Calculated properties

Q: What does rev-vdW-DF2 give for Hf2TiSe6 [C2/m]?
A: The cell volume is 427.9 Å³ and the number of atoms in the cell is 18.

Q: What does PET-OMat-S (machine-learned potential) give for AuCu2SbS4 [Fmm2]?
A: The volume of the conventional unit cell is 678.1 Å³ and the number of atoms in the cell is 32.

Q: What does PET-OMat-S (machine-learned potential) give for NbMo [R-3m]?
A: The volume of the conventional unit cell (hexagonal axes) is 104.9 Å³ and the number of formula units Z is 3.

Task: estimate the PBEsol result for FeAl5 [Pmma].
Answer: unit cell volume (12 atoms) 178.2 Å³ and volume per atom 14.85 Å³

Task: estimate the PBEsol result for CoNi2B3 [C2/m].
Answer: cell volume V (Z = 4) 186.0 Å³ and volume per atom 7.752 Å³

Q: What does r2SCAN+rVV10 give for HgPu(SO4)2 [C2/m]?
A: The volume of the unit cell is 404.9 Å³ and the number of formula units Z is 2.

Task: estimate the r²SCAN result for Mn3RuSi4 [R3].
Answer: unit cell volume (hexagonal axes, Z = 3) 295.4 Å³

Task: estimate the PBEsol result for cubic GeTe [Fm-3m].
Answer: volume of the unit cell (8 atoms) 204.7 Å³